HSE06+D3 gives a freestanding sheet of Sc2S2BrI in Pmm2, orthorhombic (1 ML) a cleavage energy of 0.2 J/m².

r2SCAN+D3(BJ) gives a freestanding sheet of PbCdBr2I2 in C2/m, monoclinic (N = 4 layers) a cleavage energy of 0.2 J/m².

r2SCAN+rVV10 predicts that a freestanding sheet of MoO2Cl2 in Cc, monoclinic (N = 2 layers) has a cleavage energy of 0.2 J/m².

rVV10 predicts that a freestanding sheet of Pt3TaTeSe7 in Pm, monoclinic (N = 2 layers) has a cleavage energy of 0.5 J/m².

rVV10 predicts that a freestanding sheet of PtNb2Se6 in C2/m, monoclinic (1 ML) has a cleavage energy of 0.5 J/m².

SevenNet-l3i5+D3(BJ) (machine-learned potential) predicts that a freestanding sheet of SnP2O6F2 in P-3, trigonal (1 ML) has a cleavage energy of 0.2 J/m².

r2SCAN+rVV10 gives a sheet of TiHf2S6 in P-31m (1 layer) a cleavage energy of 0.3 J/m².

rVV10 gives a freestanding sheet of USb2O6 in C2/m, monoclinic (N = 2 layers) a cleavage energy of 0.7 J/m².

BEEF-vdW predicts that a freestanding sheet of VOF2 in Imm2, orthorhombic (N = 3 layers) has a cleavage energy of 0.2 J/m².

r2SCAN+D4 gives a freestanding sheet of In2Po5 in C2/m, monoclinic (1 ML) a cleavage energy of 0.3 J/m².

PET-MAD-S 1.6+D3(BJ) (machine-learned potential) gives a freestanding sheet of CuAlTe2 in Pm, monoclinic (1 ML) a cleavage energy of 0.3 J/m².

r2SCAN+D4 predicts that a freestanding sheet of GaCl in C2/m, monoclinic (N = 3 layers) has a cleavage energy of 0.2 J/m².

r2SCAN+D3(BJ) gives a freestanding sheet of Zr2TiS6 in C2/m, monoclinic (1 ML) a cleavage energy of 0.4 J/m².

LDA+SOC predicts that a freestanding sheet of InBi2Se4 in R-3m, rhombohedral (1 ML) has a cleavage energy of 0.4 J/m².

PET-MAD-S 1.6+D3(BJ) (machine-learned potential) predicts that a freestanding sheet of TeO3 in C2/m, monoclinic (N = 3 layers) has a cleavage energy of 0.2 J/m².

rVV10 gives a freestanding sheet of Ge3AsP2 in C2/m, monoclinic (N = 2 layers) a cleavage energy of 0.5 J/m².

DFT-LDA predicts that a freestanding sheet of AgGeSeS2 in C2/m, monoclinic (N = 2 layers) has a cleavage energy of 0.3 J/m².

HSE06+D3 predicts that a freestanding sheet of HfSn2S2Se4 in C2/m, monoclinic (N = 2 layers) has a cleavage energy of 0.2 J/m².

r2SCAN+D3(BJ) predicts that a freestanding sheet of At in Cmce, orthorhombic (1 ML) has a cleavage energy of 0.2 J/m².

SevenNet-l3i5+D3(BJ) (machine-learned potential) gives a freestanding sheet of Mg2SeI2 in P-3m1, trigonal (N = 3 layers) a cleavage energy of 0.2 J/m².

rVV10 predicts that a sheet of Sb2SSeI2 in Pm (2 layers) has a cleavage energy of 0.3 J/m².

rVV10 gives a freestanding sheet of VPt3S3Se5 in Cm, monoclinic (1 ML) a cleavage energy of 0.5 J/m².

rev-vdW-DF2 gives a sheet of GeI2 in P-3m1 (4 layers) a cleavage energy of 0.2 J/m².

rVV10 predicts that a freestanding sheet of PbSnS2 in P21/c, monoclinic (N = 3 layers) has a cleavage energy of 0.6 J/m².